Simulation summary

DFT-r2SCAN predicts that ScTiO (P3m1, No. 156) (NM calculation) has a ρ_calc of 4.39 g/cm³, a cohesive energy of the solid of 5.83 eV atom⁻¹ and a density of states at the Fermi level of 0.933 per eV per atom. DFT-r2SCAN gives MoBe31C16 (I-43m, No. 217) a ρ_calc of 2.78 g/cm³, a cohesive energy of the solid of 5.25 eV atom⁻¹ and a density of states at the Fermi level of 0.045 per eV per atom.